DFT results

At the M06-SX level, AlGa₂SbO₇ (space group Cm) shows a computed smallest direct gap of 4.186 eV. At the DD-RSH-CAM level, InMoO₄F (space group C2/m) (under 3 GPa pressure) shows a computed smallest direct gap of 7.421 eV. At the DD-r2SCANH level, SrCaGe₂Se₄ (space group P2/m) ((001) plane strained biaxially by -2.4%) shows a computed smallest direct gap of 2.219 eV. At the DFT (PBEsol) level, ZnAlSbTe (space group R3m) (uniaxial [11̄00] strain of -1%) shows a computed smallest direct gap of 1.059 eV. In experiments on unstrained CdIn2S4 (spinel, Fd-3m), the smallest direct gap is 2.62 eV (300 K, allowed transition, optical). According to HSE06 hybrid DFT, CdIn₂S₄ (cadmium thioindate) (space group I4̄2m) (+3% shear deformation between [001] and [100]) has a computed smallest direct gap of 2.337 eV. At the HSE06 hybrid DFT level, Zr₆MoWN₁₂ (space group Cm) (uniaxial [010] strain of +1%) shows a computed smallest direct gap of 2.790 eV. According to DFT-LDA, BAlPSb (space group R3m) has a computed smallest direct gap of 1.693 eV. According to LC-ωPBE, CsRbHCl (space group R3m) has a computed smallest direct gap of 9.709 eV, a G_VRH of 6.61 GPa, an E_VRH of 16.63 GPa, a C11 of 18.68 GPa, a C12 of 6.94 GPa and a C13 of 8.21 GPa. At the DFT (PBEsol) level, NaGaGe (space group P63/mmc) shows a computed smallest direct gap of 0.423 eV. At the HSE06+D3(BJ) level, Ge₃Cl₈ (space group F4̄3c) shows a computed smallest direct gap of 4.778 eV. At the HSE06 hybrid DFT level, Pb₅GeO₈ (space group P1̄) ((001) plane strained biaxially by +2%) shows a computed smallest direct gap of 3.304 eV. At the r2SCAN meta-GGA level, a BaSn₂Te₃(010) slab (space group C2/c) (9.9-Å-thick slab) shows a computed smallest direct gap of 1.097 eV. At the GW (G0W0 from HSE06) level, Ag₃LaAs₂ (space group P3̄m1) shows a computed smallest direct gap of 0.203 eV and a median optical excitation energy of 2.092 eV. According to HSE06 hybrid DFT, LiAg₂PSe₄ (space group I4̄) (using the LiAg₂SbSe₄ cell parameters) has a computed smallest direct gap of 2.044 eV. According to HSE06 hybrid DFT, Sr2CdH6 (space group Fm-3m) has a computed smallest direct gap of 1.992 eV. According to HSE06 hybrid DFT, Zn₃HgS₄ (space group Cmmm) (remark: doubtful) has a computed smallest direct gap of 0.738 eV.